| Compound | Symmetry | Functional | Index of refraction calculated with HSE06 | Optical birefringence from the HSE06 hybrid functional |
|---|---|---|---|---|
| TlNi2SbO6 | R3 | HSE06, on the structure from r2SCAN+U, of the electrons alone, at long wavelengths | 2.201 | 0.048 |